Simulation summary

| Compound | Functional | Remark | Result |
|---|---|---|---|
| amorphous Ge20Se64S16 | r²SCAN with HSE06's shift | a learned potential made the glass; this method failed a lab check: Tauc gap, between like materials | calculated Eg (Tauc) 1.842 eV |
| a-Ge15Te46Se39 | r²SCAN with HSE06's shift | a learned potential made the glass; this method failed a lab check: Tauc gap, between like materials | calculated Eg (Tauc) 0.896 eV |
| a-(ZrO2)0.466(Ta2O5)0.227(TiO2)0.307 | r²SCAN with HSE06's shift | a learned potential made the glass | calculated Eg (Tauc) 4.396 eV; refractive index at 633 nm 2.214 |